Simulation summary

r2SCAN predicts that ScZn2Ga3 (Cmmm) has a worst-axis resistivity scaling figure of merit ρ_0 × λ of 13.3 ×10⁻¹⁶ Ω m².
r2SCAN predicts that MgVO2 (Fd-3m) has a formation enthalpy of -2.59 eV per atom.
r2SCAN predicts that CaIn2O4 (Fd-3m) (-3.6% biaxial strain in the (001) plane, other dimensions held) has a calculated lowest direct bandgap of 2.976 eV. Measurements on unstrained CaIn2O4 (Pnma) find a band gap of 3.2 eV (powder, approximate, RuO2-loaded photocatalyst).
r2SCAN shifted to the HSE06 gap predicts that MoCu₂O₄ (Fddd) has a refractive index in the long-wavelength limit of 2.42, an electronic part of the relative permittivity (ε_el) of 5.86, an optical constant n at 589 nm of 2.84, a zero-frequency electronic birefringence Δn(0) of 0.155, a birefringence at 589 nm of 0.342 and a photon energy hν at the 1 per micron onset of direct absorption of 2.23 eV.